First-principles data

- MgMnO6Te (P-31c): hybrid DFT (HSE06) unit cell volume (Z = 2) 193.1 Å³
- Ca4Se3Te (R3m): r²SCAN+rVV10 unit cell volume (hexagonal axes, 24 atoms) 883.7 Å³, volume per atom 36.82 Å³
- 4H-Br2Cd: HSE06+D3 unit cell volume 168.1 Å³, number of formula units Z 2, volume per atom 28.01 Å³
- O4TaY (P-4m2): DFT (PBE) unit cell volume 69.84 Å³, number of formula units Z 1
- Hf3P2S3 (Cmcm): r²SCAN+rVV10 unit cell volume (Z = 4) 737.9 Å³
- BaBi2Ca4P2Sr (I4mm): DFT (r2SCAN) unit cell volume 741.0 Å³, number of atoms in the cell 20, volume per atom 37.05 Å³
- Cd2SiTe4 (I-42m): DFT-LDA unit cell volume 454.9 Å³, number of atoms in the cell 14, volume per atom 32.49 Å³
- Nb6AlBi (P4/mmm): DFT (PBEsol) unit cell volume (24 atoms) 458.2 Å³, volume per atom 19.09 Å³